r²SCAN run on C4Sc2Ta3 (C2/m, no. 12) finished: formation energy relative to the convex hull = 0.0 meV/atom, cohesive energy = 7.73 eV/atom, DOS at the Fermi level = 0.31 per eV per atom, γ_bare = 6.66 mJ/(mol K²), theoretical density = 9.83 g/cm^3, SOC-corrected formation energy = -0.795 eV/atom
r²SCAN run on Pd3PtZn4 (Pmmm, no. 47) finished: formation energy relative to the convex hull = 15 meV/atom, cohesive energy = 3.58 eV/atom, DOS at the Fermi level = 0.28 per eV per atom, γ_bare = 5.28 mJ/(mol K²), theoretical density = 11.52 g/cm^3, SOC-corrected formation energy = -0.585 eV/atom
r²SCAN run on GeNbSb (P4/nmm, no. 129) finished: formation energy relative to the convex hull = 0.0 meV/atom, cohesive energy = 4.66 eV/atom, DOS at the Fermi level = 0.23 per eV per atom, γ_bare = 1.65 mJ/(mol K²), theoretical density = 8.31 g/cm^3, SOC-corrected formation energy = -0.371 eV/atom
r2SCAN+rVV10 run on AgBr6GeK2 (P2_1/c, no. 14) finished: formation energy relative to the convex hull = 29 meV/atom, cohesive energy = 2.91 eV/atom, DOS at the Fermi level = 0.18 per eV per atom, γ_bare = 4.2 mJ/(mol K²), theoretical density = 4.17 g/cm^3
r²SCAN run on Sc4Ni3Zn (P4/mmm) finished: formation energy relative to the convex hull = 19 meV/atom, cohesive energy = 4.38 eV/atom, DOS at the Fermi level = 0.69 per eV per atom, γ_bare = 13.04 mJ/(mol K²), theoretical density = 5.38 g/cm^3
r²SCAN run on VAu8 (I4/mmm) finished: formation energy relative to the convex hull = 40 meV/atom, cohesive energy = 3.58 eV/atom, DOS at the Fermi level = 0.50 per eV per atom, γ_bare = 10.71 mJ/(mol K²), theoretical density = 17.28 g/cm^3, SOC-corrected formation energy = -0.025 eV/atom
r2SCAN+rVV10 run on CaLa3P4 (Pm-3m, no. 221) finished: formation energy relative to the convex hull = 109 meV/atom, cohesive energy = 5.21 eV/atom, DOS at the Fermi level = 0.68 per eV per atom, γ_bare = 12.88 mJ/(mol K²), theoretical density = 4.46 g/cm^3
r²SCAN run on Ag6Ga2Mg3 (C2/m, no. 12) finished: formation energy relative to the convex hull = 70 meV/atom, cohesive energy = 2.61 eV/atom, DOS at the Fermi level = 0.24 per eV per atom, γ_bare = 6.3 mJ/(mol K²), theoretical density = 7.18 g/cm^3